| Formula | Space group | Case | Method | Lattice thermal conductivity along the a axis within a single 100 nm grain [W m⁻¹ K⁻¹] | Single-grain lattice thermal conductivity κ$_{l}$ (b axis, 100 nm grain) [W m⁻¹ K⁻¹] | Lattice thermal conductivity κ$_{L}$ of an individual 100 nm crystallite along the c axis [W m⁻¹ K⁻¹] |
|---|---|---|---|---|---|---|
| Ca$_{3}$InN$_{3}$ | Cmcm | at T = 300 K | r2SCAN | 3.2 | 2.8 | 3.7 |
| hexagonal lanthanum trichloride | - | at T = 300 K | r2SCAN+rVV10 | 1.6 | 1.6 | 2.8 |
| MgZrN$_{2}$ | I4$_{1}$/amd | at T = 300 K | r2SCAN | 6.6 | 6.6 | 5.7 |
| CaGd$_{2}$O$_{4}$ | Pnma | at T = 300 K | r2SCAN | 1.6 | 3.4 | 1.4 |
| ordered Mg$_{0.5}$Cd$_{0.5}$Se | I-42d | at T = 300 K | r2SCAN+rVV10 | 2.6 | 2.6 | 2.5 |
| YTiSbO$_{6}$ | P-31c | at T = 300 K | r2SCAN | 5.6 | 5.6 | 4.7 |
| Mg$_{2}$Al$_{2}$Se$_{4}$S | P-3m1 | at T = 300 K | r2SCAN+rVV10 | 5.5 | 5.5 | 0.52 |
| Sr2BN2F | Pnma | at 600 K | r2SCAN | 1.2 | 1.9 | 1.0 |